Simulation summary

triclinic dimagnesium diborate by the RPA on formation and cohesion (on r2SCAN's orbitals) -> cohesive energy by the RPA 5.82 eV per atom, formation energy by the RPA -2.91 eV per atom
SrAl2Se4 in Cccm by the RPA on formation and cohesion (on r2SCAN's orbitals) -> cohesive energy by the RPA 4.02 eV per atom, formation energy by the RPA -1.53 eV per atom